SrAg2SnSe2S2 (C2), electrons as charge carriers; HSE06+SOC; Seebeck coefficient (1e+18 cm⁻³ doping, 600 K) -422 μV/K; Seebeck coefficient (1e+19 cm⁻³ doping, 600 K) -230 μV/K; Seebeck coefficient (1e+20 cm⁻³ doping, 600 K) -80 μV/K
Zn2MnTa2O8 (C2/c); r²SCAN+U; oxygen 2p occupation number per atom 5.1; band center ε_2p − E_VBM of occupied O states -3.73 eV
LaRuSb3 (Pbcm); r²SCAN+rVV10; bare plasma frequency ω_pl 2.97 eV; square root of the mean-square Fermi velocity 4.10 ×10⁵ m/s; figure of merit ρ_0λ 25.9 ×10⁻¹⁶ Ω m²; minimum plasma frequency 1.18 eV; Drude plasma energy (maximum over directions) 3.63 eV; best-axis ρλ 18.3 ×10⁻¹⁶ Ω m²
Ag2Ga2Te3Se (C2), electrons; HSE06+SOC; Seebeck coefficient (1e+18 cm⁻³ doping, 300 K) -209 μV/K; Seebeck coefficient (1e+19 cm⁻³ doping, 300 K) -71 μV/K; Seebeck coefficient (1e+20 cm⁻³ doping, 300 K) -23 μV/K